crystal	symmetry	method	shear modulus [GPa]	Young's modulus [GPa]	Poisson coefficient	ρ_calc [g/cm³]	bulk modulus −V(∂P/∂V) [GPa]	universal anisotropy index A^U
C6H13CdNO9	P21, monoclinic	r²SCAN+rVV10	10.0	26.9	0.34	2.27	28.0	1.1
Li2US3	C2/m, monoclinic	r²SCAN	23.7	60.0	0.26	4.79	41.9	0.37